{"compound": "MoSTe", "space_group": "R3m", "system": "sheet, 4 layers", "method": "PET-MAD-S 1.6+D3(BJ) (machine-learned potential)", "cleavage energy E_cl [J/m^2]": 0.59}